AcLaTl2Se2S2 in P2/m, +0.75% shear strain between [010] and [100]
functional: DFT-PBEsol
lowest optical phonon at the zone centre (negative if imaginary): 18.62 cm⁻¹
mean electronic relative permittivity: 7.474
long-wavelength refractive index (mean over directions): 2.734

monoclinic C8H11ClCoN3O5P in C2/m, No. 12
functional: r2SCAN+rVV10
energy above hull: 214 meV/atom
cohesive energy: 4.75 eV/atom
density: 1.88 g/cm³

orthorhombic NbPdB in Pnma, No. 62, (101) surface
functional: DFT-r2SCAN
surface energy: 2.5 J/m2

tetragonal Y3ScIr4 in P4/mmm, No. 123
functional: DFT-r2SCAN
resistivity times mean free path along worst axis: 21.1 ×10⁻¹⁶ Ω m²

tetragonal ordered Sn0.8Ge0.1Si0.1 in I-4, No. 82
functional: PET-OMAD-S (machine-learned potential)
remark: without LO-TO splitting
highest zone-center phonon: 312 cm-1

orthorhombic BaTm2O4 in Cmcm, No. 63
functional: DFT-r2SCAN
bulk modulus: 133 GPa

triclinic C22H18CuEr2N2O18 in P-1, No. 2
functional: r2SCAN+rVV10
nearest neighbours (H–O): 0.98 Å
nearest neighbours (H–C): 1.08 Å
nearest neighbours (C–O): 1.24 Å
nearest neighbours (N–C): 1.33 Å
nearest neighbours (C–C): 1.39 Å
nearest neighbours (Cu–O): 1.94 Å

alpha-cadmium indium selenide
functional: r2SCAN+rVV10
isochoric specific heat at 298 K: 0.254 J/(g K)

Ag2InGaTe4 in I-42m, holes
functional: HSE06+SOC
highest power factor over relaxation time (with a coefficient of at least 100 microvolt per K, 300 K): 4.4 ×10¹⁰ W/(m K² s)
highest power factor over relaxation time (with a coefficient of at least 100 microvolt per K, 600 K): 17 ×10¹⁰ W/(m K² s)
highest power factor over relaxation time (with a coefficient of at least 100 microvolt per K, 900 K): 37 ×10¹⁰ W/(m K² s)

KB5O7(OH)2·H2O in P21/c
functional: DFT-HSE06
theoretical layer band gap: 7.26 eV

rhombohedral HfZr2NbN4 in R3m, No. 160, (11-20) surface, thickness t = 4.8 Å
functional: DFT-r2SCAN
surface energy: 2.8 J/m2

K2Co2PtO6 in C2/m
functional: r2SCAN+U
electron mass (at 7° from a): 1.4 m_e
electron mass (along b): 1.8 m_e
electron mass (at 7° from the normal to the ab plane): 3.1 m_e

orthorhombic MnNi6Al5 in Cmmm, No. 65
functional: DFT-r2SCAN
plasma frequency: 4.22 eV
rms Fermi velocity: 4.38 ×10⁵ m/s
resistivity times mean free path: 12.7 ×10⁻¹⁶ Ω m²
lowest plasma frequency: 3.50 eV
highest plasma frequency: 4.99 eV
resistivity times mean free path along best axis: 9.45 ×10⁻¹⁶ Ω m²

rhombohedral Rb2K2CdAs2 in R-3m, No. 166
functional: r2SCAN+rVV10
elastic constant (C11): 27.2 GPa
elastic constant (C12): 9.7 GPa
elastic constant (C13): 8.9 GPa
elastic constant (C33): 38.6 GPa
elastic constant (C44): 3.8 GPa
elastic constant (C14): -1.2 GPa

LaMgCrSnO6 in Pc
functional: r2SCAN+U
elastic constant (C46): 1.3 GPa

tetragonal Hf4NiSi in I422, No. 97
functional: MACE-MPA-0 (machine-learned potential)
lowest optical phonon at the zone centre (negative if imaginary): 74.61 cm⁻¹

tetragonal La2Ir4GeAs3 in P-4m2, No. 115
functional: DFT-r2SCAN
interband ε2 (3 eV): 13
interband ε2 (5 eV): 10

Ca2ZnBi2 in Cmc21
functional: r2SCAN+rVV10
bulk modulus: 36 GPa

orthorhombic ordered BaTe0.75Se0.25 in Pmmm, No. 47
functional: DFT-HSE06
theoretical band gap: 2.3 eV

murchisite (Cr5S6) in P-31c
functional: DFT-r2SCAN
largest atomic moment: 3.41 μB
magnetisation: 0.22 T
size of the spin polarisation at Fermi level: 13 %
lead of parallel spins over the best other order: -34 meV per magnetic atom
experiment: ordered moment 2.75 μB (for Cr, 4.2 K, Cr IV site), saturation moment per atom 0.05 μB (ordered NiAs type, maximum value, in ferrimagnetic state above 158 K)

Sr2Zn17 in R-3m
functional: DFT-r2SCAN
interband ε2 (0.5 eV): 144
interband ε2 (0.75 eV): 77
interband ε2 (1 eV): 44
interband ε2 (1.25 eV): 32
interband ε2 (1.5 eV): 33
interband ε2 (2 eV): 32

A-type lanthana
functional: optB88-vdW
lattice constant a: 3.937 Å
lattice constant c: 6.131 Å
experiment: a = 3.937, c = 6.13 Å (hexagonal)

triclinic C16H9ClO4 in P-1, No. 2
functional: r2SCAN+rVV10 shifted to the HSE06 gap
onset of direct absorption at 1 per μm: 3.75 eV
theoretical onset above band gap: 0.05 eV
onset of direct absorption at 10 per μm: 3.88 eV
direct absorption at 589 nm: 0.00 per μm
efficiency of an ideal solar cell 0.5 μm thick by direct absorption: 0.4 %

monoclinic Y2Zr3Rh2 in C2/c, No. 15
functional: DFT-r2SCAN
bulk modulus: 85 GPa

monoclinic C8H6AgNO2 in P21/c, No. 14
functional: r2SCAN+rVV10
volume: 10 Å³/atom

orthorhombic NbW2Mo in Immm, No. 71
functional: HISS
volume: 16 Å³/atom

rhombohedral K3Bi3SnS8 in R-3m, No. 166
functional: r2SCAN+rVV10
distance to the next valence band: 0.00 eV

monoclinic CdHgSeTe in Pm, No. 6, ε_[001] = -0.8%, uniaxial
functional: N12
lowest optical phonon at the zone centre (negative if imaginary): 22.23 cm⁻¹

orthorhombic Nb12IrGa3 in Pmmm, No. 47
functional: DFT-r2SCAN
mean Bader basin volume (Nb): 16.5 Å³
mean Bader basin volume (Ir): 23.1 Å³
mean Bader basin volume (Ga): 17.8 Å³

tetragonal LiZnSc4Ni2 in P4/mmm, No. 123
functional: DFT-r2SCAN
density of states within about 0.4 eV of the Fermi level: 0.685 states/eV per atom
energy of mixing from LiSc2Ni and ZnSc2Ni in the P4/mmm structure: -14.22 meV/atom

alpha-magnesium nitride, substitutional vanadium on the magnesium site, under the most favorable growth conditions for the defect
functional: r2SCAN with HSE06 band edges
remark: further charges may be stable
formation energy with Fermi level at valence band top (charge +3): -4.34 eV
formation energy with Fermi level at valence band top (charge +2): -2.92 eV
formation energy with Fermi level at valence band top (charge +1): -0.99 eV

Na2Li2IrO4 in C2/m
functional: DFT-r2SCAN
energy above hull: 30 meV/atom
cohesive energy: 4.21 eV/atom
density: 5.23 g/cm³
formation energy with spin-orbit coupling: -1.576 eV/atom
cohesive energy with spin-orbit coupling: 4.14 eV/atom